When cubic magnesium stannide (Mg2Sn) is calculated with r2SCAN, the Cv (T = 50 K) is 20.7 J/(mol K), the Cv (T = 100 K) is 47.1 J/(mol K), the Cv (T = 200 K) is 65.7 J/(mol K), the Cv (T = 298 K) is 70.5 J/(mol K), the Cv (T = 600 K) is 73.8 J/(mol K) and the Cv (T = 1000 K) is 74.4 J/(mol K). As measured, it has a heat capacity of 72.5 J/(mol K) (300 K).